Q: What does HSE06 hybrid DFT give for Zn in place of Ga at the interface of Pd(001) on GaN(0001) (1.42×10¹⁴ per cm²) (remark: a lone dopant may differ; an idealized interface; the same calculation in r2SCAN failed its lab check on Si and Ge)?
A: The relative energy (Ga site in bulk-like GaN vs. main interface site) is 1.19 eV, the energy difference (Ga site in the 3rd atomic plane of GaN minus main interface site) is 0.28 eV and the energy on the Ga site in the first atomic layer of GaN relative to the main interface site is 0.00 eV.

Q: What does GGA-PBEsol give for tetragonal lithium tetraselenophosphate (I-42m)?
A: The onset of the high-absorption region (α ≥ 10/μm) is 2.631 eV, the R at 589 nm is 23.51 %, the refractive index n (λ = 589 nm) is 2.882, the optical constant k at λ = 589 nm is 0.048, the refractive index n (λ = 193 nm) is 2.794 and the optical constant k at λ = 193 nm is 1.638.